formula; symmetry; theory; remark; result; experiment
CaRhRuO6; P-31c; r2SCAN meta-GGA; -; "energy above hull (E_hull) 55 meV/atom; cohesive energy per atom 4.91 eV/atom; volumetric mass density 4.98 g/cm³"; -
Ba(BF4)2; C2/m; r2SCAN meta-GGA; -; "energy above hull (E_hull) 0.0 meV/atom; cohesive energy per atom 5.45 eV/atom; volumetric mass density 3.73 g/cm³"; -
LiTl2VBr6; P-1; r2SCAN+U+rVV10; -; "energy above hull (E_hull) 0.0 meV/atom; volumetric mass density 5.56 g/cm³; heat of formation with spin-orbit effects included -1.115 eV/atom"; -
Na3TlAt4; Cmmm; r2SCAN+rVV10; -; "energy above hull (E_hull) 16 meV/atom; volumetric mass density 6.06 g/cm³; heat of formation with spin-orbit effects included -0.954 eV/atom"; -
FrAg5Cl6; C2/m; r2SCAN+rVV10; -; "energy above hull (E_hull) 60 meV/atom; volumetric mass density 5.44 g/cm³; heat of formation with spin-orbit effects included -0.881 eV/atom"; -
Fr4USe4; I-42m; r2SCAN+rVV10; -; "energy above hull (E_hull) 48 meV/atom; volumetric mass density 5.84 g/cm³; heat of formation with spin-orbit effects included -1.355 eV/atom"; -
gallium borate (GaBO3); Pnma; r2SCAN meta-GGA; -; "energy above hull (E_hull) 54 meV/atom; cohesive energy per atom 5.80 eV/atom; volumetric mass density 4.83 g/cm³"; -
dysprosia (Dy2O3); R-3c; r2SCAN meta-GGA; 4f levels left out; "energy above hull (E_hull) 50 meV/atom; volumetric mass density 8.55 g/cm³"; Dy2O3 (Ia-3): density 8.1 g/cm³ (X-ray density)
Ba5LaSi6; Pnma; r2SCAN meta-GGA; -; "energy above hull (E_hull) 3 meV/atom; cohesive energy per atom 4.09 eV/atom; volumetric mass density 4.31 g/cm³"; -
GaSi2HS; R3m; r2SCAN+rVV10; -; "energy above hull (E_hull) 49 meV/atom; cohesive energy per atom 3.88 eV/atom; volumetric mass density 2.73 g/cm³"; -
Na3LuI6; C2; r2SCAN+rVV10; -; "energy above hull (E_hull) 12 meV/atom; cohesive energy per atom 3.16 eV/atom; volumetric mass density 4.53 g/cm³; heat of formation with spin-orbit effects included -1.469 eV/atom"; -
Na3Cr2TiSe6; C2/m; r2SCAN meta-GGA; -; "energy above hull (E_hull) 12 meV/atom; cohesive energy per atom 3.69 eV/atom; volumetric mass density 4.56 g/cm³"; -